DFT results

Formula & Space group & Functional & Long-wavelength refractive index & Optical permittivity ε_opt & RI at 589 nm & Long-wavelength Δn & Birefringence (λ = 589 nm) & Abbe number \\
\hline
CaPuV2O8 & I-4m2 & r2SCAN shifted to the HSE06 gap & 2.09 & 4.35 & 2.16 & 0.183 & 0.200 & 19 \\